DFT results

the study of doping limits (r2SCAN+rVV10, against HSE06's band edges) predicts that silicon(IV) selenide (SiSe2) (P42/nmc) has a p-type pinning level E_pin − E_VBM of -1.50 eV and an n-type doping limit below the conduction band minimum of -0.40 eV.